NaCl-type thulium antimonide, electrons as charge carriers; r²SCAN with spin–orbit coupling (remark: The undoped crystal's own electrons and holes change the coefficient by 10 μV/K or more up to 10²⁰ per cm³ at 300 K, up to 10²¹ at 600 K and up to 10²¹ at 900 K, and the second set's often at heavier doping and lower temperature too. Those values hang on the overlap, and on giving electrons and holes the same relaxation time. r2SCAN can close a real gap. In the DFT code and without spin-orbit coupling, HSE06 gives these bands no gap); (S²σ/τ)_max at T = 300 K 1.4 ×10¹⁰ W/(m K² s); (S²σ/τ)_max at T = 600 K 5.4 ×10¹⁰ W/(m K² s); (S²σ/τ)_max at T = 900 K 12 ×10¹⁰ W/(m K² s)
Sn4GaSe6 (Cc); r²SCAN+rVV10; E_form -0.42 eV per atom